* Fe13Si3 [Pm-3m]: DFT (r2SCAN) Si magnetic moment -0.10 μ_B
* Co2MoGa [Fm-3m]: DFT (r2SCAN) Co magnetic moment 1.33 μ_B, Mo magnetic moment 0.44 μ_B
* Y2Fe5Si4 [Fmmm]: DFT (r2SCAN) Y magnetic moment -0.08 μ_B
* Y3ZnC [Pm-3m]: DFT (r2SCAN) Y magnetic moment 0.06 μ_B, Zn magnetic moment 0.23 μ_B, C magnetic moment -0.04 μ_B